Compound; Symmetry; Functional; Result
C8H11Cl3CuN4O3; P-1; r²SCAN+rVV10; "NN O–H separation 0.97 Å; NN N–H separation 1.03 Å; NN C–H separation 1.08 Å; NN C–O separation 1.21 Å; NN C–N separation 1.32 Å; NN Cu–N separation 1.98 Å"
Zn6Cu3Mn; P21/m; r²SCAN; "NN Cu–Zn separation 2.58 Å; distance between nearest zinc atoms 2.60 Å; distance between nearest manganese atoms 2.63 Å"
KGeH3; Pnma; r²SCAN; "NN Ge–H separation 1.59 Å; NN K–H separation 2.80 Å"
Mg2Sn3O8; C2/m; r²SCAN; "NN Mg–O separation 1.98 Å; NN Sn–O separation 2.02 Å"